Formula; Symmetry; Method; Result
hexagonal CdNa6Te4; P6_3mc; r2SCAN+rVV10; "cell volume 676.9 Å³; number of atoms in the cell 22"
CO2; R-3c; r2SCAN+rVV10; cell volume (hexagonal axes, Z = 24) 968.9 Å³
cubic SnRb8GeS8; F-43m; DFT (PBEsol); "cell volume 2324 Å³; number of atoms in the cell 72"
trigonal ordered In0.5Al0.5Sb; P3m1; DFT (r2SCAN); cell volume (4 atoms) 129.0 Å³
La3Pd4Al4; I-43m; DFT (r2SCAN); "cell volume 478.7 Å³; number of atoms in the cell 22"
rhombohedral SnCa4Te5; R-3m; r2SCAN+rVV10; "cell volume (hexagonal axes, Z = 3) 963.0 Å³; volume per atom 32.10 Å³"
trigonal ScNb2MoC3H; P3m1; DFT (r2SCAN); "cell volume 88.96 Å³; number of formula units Z 1"
tetragonal YOI; P4/nmm; DFT (PBE); "cell volume 161.5 Å³; number of formula units Z 2; volume per atom 26.91 Å³"
monoclinic Ag4Pt4ScY3; Cm; hybrid DFT (HSE06); "cell volume 478.6 Å³; number of formula units Z 2; volume per atom 19.94 Å³"
tetragonal SnAlAgSe4; I-4; HSE06+D3; cell volume (14 atoms) 359.1 Å³
tetragonal Sn2RbBr5; I4/mcm; DFT (LDA); "cell volume 927.4 Å³; number of formula units Z 4"
monoclinic ordered NbAs0.5P0.5; Pc; PET-MAD-S 1.6 (machine-learned potential); cell volume (8 atoms) 134.1 Å³
rhombohedral Al2In2P3Sb; R3m; GFN1-xTB (tight binding); "cell volume (hexagonal axes) 580.2 Å³; number of atoms in the cell 24"
tetragonal ZrAg4Se4; I-42m; HSEsol; "cell volume 455.2 Å³; number of formula units Z 2"
orthorhombic Mo4W4V; Fmmm; DFT (r2SCAN); "cell volume 557.3 Å³; number of atoms in the cell 36; volume per atom 15.48 Å³"
monoclinic NbTaK2O6; Cm; DFT (r2SCAN); "cell volume (20 atoms) 257.0 Å³; volume per atom 12.85 Å³"